Simulation summary

Task: estimate the r²SCAN result for Ir₂CaGeSi [No. 107].
Answer: CIE 1976 lightness 72, colour parameter a* -4, CIE 1976 b* coordinate 8 and metric chroma C*ab 9

Q: What does r²SCAN give for intermetallic Fe₂MnGa [No. 123]?
A: The CIE 1976 lightness is 81, the colour parameter a* is 0.00, the CIE 1976 b* coordinate is 3 and the metric chroma C*ab is 3.

Q: What does r²SCAN give for intermetallic SrCa₂Pd₉ [No. 166]?
A: The CIE 1976 lightness is 81, the colour parameter a* is 0.00, the CIE 1976 b* coordinate is 7 and the metric chroma C*ab is 7.

Task: estimate the r²SCAN result for intermetallic Sr₅AuZn₂ [No. 140].
Answer: CIE 1976 lightness 85, colour parameter a* -3, CIE 1976 b* coordinate 3 and metric chroma C*ab 5